Computed values

According to GFN1-xTB (tight binding), CSi$_{2}$Ge (Pmn2$_{1}$, #31) has a volume of the conventional unit cell of 132.4 Å³ and a number of atoms in the cell of 8. At the r2SCAN level, AlFePd$_{2}$ (I4/mmm, #139) shows a volume of the conventional unit cell (8 atoms) of 112.5 Å³. At the r2SCAN level, Au$_{2}$Pt$_{7}$Y$_{3}$ (R-3m, #166) shows a volume of the conventional unit cell (hexagonal axes, Z = 3) of 674.6 Å³. According to r2SCAN, FeCrGe$_{2}$ (P2$_{1}$, #4) has a volume of the conventional unit cell of 107.7 Å³, a number of atoms in the cell of 8 and a volume per atom of 13.46 Å³. At the r2SCAN level, CaMg5Bi3 (P2/m) shows a volume of the conventional unit cell of 2050 Å³ and a number of atoms in the cell of 72. According to PBE, Ge5Si7 (P3m1) has a volume of the conventional unit cell of 260.2 Å³ and a number of formula units Z of 1. At the r2SCAN level, PaCs$_{2}$O$_{4}$ (I4/mmm, #139) shows a volume of the conventional unit cell of 299.2 Å³ and a number of atoms in the cell of 14. At the PBEsol level, Ba2PbS3 (P-3m1) shows a volume of the conventional unit cell (Z = 1) of 177.9 Å³. According to HSEsol, Bi$_{4}$Pb$_{7}$Se$_{13}$ (C2/m, #12) has a volume of the conventional unit cell of 1367 Å³ and a number of formula units Z of 2. According to r2SCAN, GaBiO$_{3}$ (I4/m, #87) has a volume of the conventional unit cell of 563.6 Å³ and a number of atoms in the cell of 40. According to r2SCAN+rVV10, hexagonal LiBH$_{4}$ has a volume of the conventional unit cell of 104.3 Å³ and a number of atoms in the cell of 12. At the SevenNet-0 (machine-learned potential) level, Ta2NbC3 (P-3m1) shows a volume of the conventional unit cell (Z = 1) of 67.95 Å³. According to HSE06, SnMnRb$_{2}$S$_{4}$ (I-42m, #121) has a volume of the conventional unit cell (16 atoms) of 441.6 Å³. At the r2SCAN+rVV10 level, Al$_{3}$Co$_{2}$Na$_{5}$O$_{10}$ (C2/m, #12) shows a volume of the conventional unit cell of 370.4 Å³ and a number of atoms in the cell of 40. At the PBE+D3(BJ) level, ReTaS$_{2}$Se$_{2}$ (R3m, #160) shows a volume of the conventional unit cell (hexagonal axes, 18 atoms) of 337.2 Å³. According to PET-OMat-S (machine-learned potential), Zr$_{3}$TiHf$_{2}$N$_{4}$ (Cm, #8) has a volume of the conventional unit cell of 278.8 Å³ and a number of atoms in the cell of 20. At the r2SCAN+rVV10 level, Sn$_{2}$RbBrF$_{4}$ (Fmm2, #42) shows a volume of the conventional unit cell of 681.0 Å³, a number of formula units Z of 4 and a volume per atom of 21.28 Å³. At the vdW-DF-cx level, Ca7Sb3O2 (I4/mmm) shows a volume of the conventional unit cell of 565.2 Å³, a number of formula units Z of 2 and a volume per atom of 23.55 Å³. According to SevenNet-0 (machine-learned potential), AlTi$_{2}$N (C2/m, #12) has a volume of the conventional unit cell (Z = 2) of 106.5 Å³. According to r2SCAN+rVV10, TaBa$_{2}$O$_{3}$N (I4mm, #107) has a volume of the conventional unit cell (Z = 2) of 226.5 Å³. According to r2SCAN, Ga$_{6}$Ti$_{5}$ (Cmmm, #65) has a volume of the conventional unit cell (Z = 2) of 347.8 Å³. At the r2SCAN level, ZnCe$_{2}$BaS$_{5}$ (I4/mcm, #140) shows a volume of the conventional unit cell of 857.5 Å³ and a number of atoms in the cell of 36. According to r2SCAN+D3(BJ)-ATM, ZrTa$_{5}$C$_{3}$ (P3m1, #156) has a volume of the conventional unit cell of 127.5 Å³ and a number of formula units Z of 1. At the r2SCAN level, rutile-type ZrO$_{2}$ (P4$_{2}$/mnm, #136) shows a volume of the conventional unit cell (6 atoms) of 77.16 Å³ and a volume per atom of 12.86 Å³. According to r2SCAN+U+rVV10, C$_{7}$H$_{10}$CoN$_{2}$O$_{11}$ (P-1, #2) has a volume of the conventional unit cell of 561.1 Å³ and a number of atoms in the cell of 62. According to PBE, Na3UN3 (Pm-3m) has a volume of the conventional unit cell of 99.54 Å³ and a number of formula units Z of 1. At the HSE06 level, PtTiO4 (Imma) shows a volume of the conventional unit cell of 306.7 Å³, a number of atoms in the cell of 24 and a volume per atom of 12.78 Å³. At the PET-OMat-S (machine-learned potential) level, TiCo3 (R-3m) shows a volume of the conventional unit cell (hexagonal axes, 36 atoms) of 413.5 Å³ and a volume per atom of 11.49 Å³. At the SevenNet-0 (machine-learned potential) level, Nb$_{2}$Mg$_{2}$O$_{7}$ (C2/m, #12) shows a volume of the conventional unit cell (22 atoms) of 310.3 Å³. At the r2SCAN level, Zr$_{5}$Ge$_{3}$C (P6$_{3}$/mcm, #193) shows a volume of the conventional unit cell of 320.2 Å³ and a number of formula units Z of 2. According to rVV10, SnW$_{2}$SeS$_{4}$Te (Cm, #8) has a volume of the conventional unit cell (18 atoms) of 410.8 Å³. According to BEEF-vdW, SnIrSe$_{4}$ (P2/m, #10) has a volume of the conventional unit cell of 142.6 Å³ and a number of atoms in the cell of 6.